compound, space group, system, method, remark, no. of unpaired e⁻ (charge +2), no. of unpaired e⁻ (charge +1), no. of unpaired e⁻ (charge 0), no. of unpaired e⁻ (charge -1)
MgMoO4·H2O, "P-1, No. 2", substitutional Ce impurity at the Mg site (CeMg), r2SCAN with HSE06 band edges, further charges may be stable, 0.00, 1, 2, 3